- Ta2CrB6 in P6/mmm, no. 191: DFT (r2SCAN) Ta 5d contribution to N(EF) in states per eV per Ta atom 0.44, Cr 3d contribution to N(EF) in states per eV per Cr atom 0.43, B 2p contribution to N(EF) in states per eV per B atom 0.071
- Ta2MnPd9 in P4/mmm: DFT (r2SCAN) Ta 5d contribution to N(EF) in states per eV per Ta atom 0.63, Mn 3d contribution to N(EF) in states per eV per Mn atom 0.017, Pd 4d contribution to N(EF) in states per eV per Pd atom 0.069
- VGaAl2 in I4/mmm, no. 139: DFT (r2SCAN) V 3d contribution to N(EF) in states per eV per V atom 0.45, Ga 4s contribution to N(EF) in states per eV per Ga atom 0.00, Ga 4p contribution to N(EF) in states per eV per Ga atom 0.031, Al 3p contribution to N(EF) in states per eV per Al atom 0.012
- Ag6Ga2Al3 in R-3m: DFT (r2SCAN) Ag 4d contribution to N(EF) in states per eV per Ag atom 0.058, Ga 4s contribution to N(EF) in states per eV per Ga atom 0.12, Ga 4p contribution to N(EF) in states per eV per Ga atom 0.34, Al 3p contribution to N(EF) in states per eV per Al atom 0.30
- RuSbTe in Pmn21, no. 31: DFT (r2SCAN) Ru 4d contribution to N(EF) in states per eV per Ru atom 0.83, Sb 5s contribution to N(EF) in states per eV per Sb atom 0.019, Sb 5p contribution to N(EF) in states per eV per Sb atom 0.24, Te 5s contribution to N(EF) in states per eV per Te atom 0.018, Te 5p contribution to N(EF) in states per eV per Te atom 0.27
- Ca3LaTi4O12 in Pm, no. 6: r2SCAN+U Ca 3d contribution to N(EF) in states per eV per Ca atom 0.013, La 5d contribution to N(EF) in states per eV per La atom 0.025, La 4f contribution to N(EF) in states per eV per La atom 0.033, Ti 3d contribution to N(EF) in states per eV per Ti atom 0.67, O 2p contribution to N(EF) in states per eV per O atom 0.020
- SrNi2Si in Pmmn, no. 59: DFT (r2SCAN) Sr 4d contribution to N(EF) in states per eV per Sr atom 0.22, Ni 3d contribution to N(EF) in states per eV per Ni atom 0.32, Si 3p contribution to N(EF) in states per eV per Si atom 0.25
- Mg8CuZn2 in C2/m, no. 12: DFT (r2SCAN) Cu 3d contribution to N(EF) in states per eV per Cu atom 0.036, Zn 3d contribution to N(EF) in states per eV per Zn atom 0.003